Within the study of adsorption in HSE06 (starting from r2SCAN's structures), the (001) surface of Ruddlesden-Popper Sr2TiO4 (I4/mmm) is found to have an adsorption energy of Cl by HSE06 of 0.45 eV.